| Crystal | Space group | Method | Result |
|---|---|---|---|
| Br₉CuMg₂Rb₃ | C2/m | r2SCAN+rVV10 | volume of the conventional unit cell (Z = 2) 870.3 Å³ |
| Ni₂Sn₃Tb | Pbcm | PBE | volume of the conventional unit cell 484.1 Å³; number of atoms in the cell 24 |
| Ag₂S₃Zr | C2/m | HSEsol | volume of the conventional unit cell 465.8 Å³; number of formula units Z 4 |
| NiP₂Sc | P4/nmm | r2SCAN | volume of the conventional unit cell (8 atoms) 116.5 Å³ |
| CaGeNi₂Si | P4/nmm | HISS | volume of the conventional unit cell (Z = 2) 153.5 Å³ |
| NaBTiO4 | I-4 | SCAN | volume of the conventional unit cell 174.9 Å³; number of formula units Z 2 |
| Ge7OsTe16 | I-4 | r2SCAN+rVV10 | volume of the conventional unit cell (48 atoms) 1574 Å³ |
| MnTe₂Tl₂ | R3̄m | HSE06+D3 | volume of the conventional unit cell (hexagonal axes, Z = 3) 440.9 Å³; volume per atom 29.39 Å³ |
| ordered Ga₁.₅Al₀.₅O₃ | R3 | r2SCAN | volume of the conventional unit cell (hexagonal axes) 280.2 Å³; number of atoms in the cell 30 |
| NiGe4 | P-3m1 | r2SCAN | volume of the conventional unit cell 1472 Å³; number of atoms in the cell 80; volume per atom 18.40 Å³ |
| TeTi | I4₁md | PET-OMat-S (machine-learned potential) | volume of the conventional unit cell (8 atoms) 171.3 Å³; volume per atom 21.42 Å³ |
| MgPdSi | F4̄3m | r2SCAN | volume of the conventional unit cell (Z = 4) 208.8 Å³ |